When TiRuCu2 (P4/mmm) is calculated with HSE06, the frequency of the lowest Γ-point optical mode (negative values denote imaginary frequencies) is 164.1 1/cm.